- Ba2PtCu in R3m: r²SCAN+rVV10 states at Fermi level with spin-orbit coupling 0.96 per eV per atom
- WMoS4 in Cmm2, S on Mo's site, in the growth that favours it most: r²SCAN+rVV10 with HSE06 band edges formation energy with Fermi level in mid gap 3.09 eV
- La₆Mg₅Be₇P₆N₂₄ in P1: r²SCAN+U ΔSCF, scaled to measurement estimated energy of Ce³⁺'s lowest 4f-5d absorption 2.25 eV
- Ta₉Cu in Cmmm, external pressure of 4.5 GPa: BLYP density of states within about 0.2 eV of the Fermi level 1.185 states/eV per atom
- Y₂Te₄O₁₁ in C2/c, hole carriers: r²SCAN with spin–orbit coupling Seebeck coefficient at 300 K (doping 1e+18 per cm³) 624 μV/K, Seebeck coefficient at 300 K (doping 1e+19 per cm³) 427 μV/K, Seebeck coefficient at 300 K (doping 1e+20 per cm³) 238 μV/K
- K4Er3InO8 in R-3m: r2SCAN mean electron mass 0.40 electron masses
- Ta₅Mo in P4/mmm: r2SCAN bulk modulus 213 GPa
- (210)-oriented W₃Al surface in Pm-3n: r2SCAN work function 4.6 eV
- Cs2YbCl4 in I4/mmm: r²SCAN and r²SCAN+rVV10 electronic permittivity 2.86, ionic permittivity 4.59, refractive index 1.69, birefringence 0.056, reflectance below the gap 0.066, electronic polarisability 22.2 Å³ per formula unit
- α-aluminum(III) oxide in R-3c, interstitial Fe: r²SCAN with HSE06 band edges (remark: further charges may be stable) transition level above valence band (+4/+3) 0.56 eV, transition level below conduction band (+4/+3) 7.53 eV, transition level above valence band (+3/+2) 2.08 eV, transition level below conduction band (+3/+2) 6.01 eV, transition level above valence band (+2/+1) 4.96 eV, transition level below conduction band (+2/+1) 3.14 eV
- ordered In₀.₂Al₀.₈P₀.₄As₀.₆ in I-4m2: LDA (remark: without LO-TO splitting) top optical phonon 443 cm⁻¹
- Ba3AgSb2O9 in P-3m1: r2SCAN (remark: metallic, and in good metals electrons carry most of the heat) bulk over shear modulus 2.59, longitudinal sound speed 5.34 km/s, transverse sound speed 2.70 km/s, mean sound speed 3.02 km/s, Debye temperature 370 K, minimum lattice thermal conductivity 1.0 W/(m K)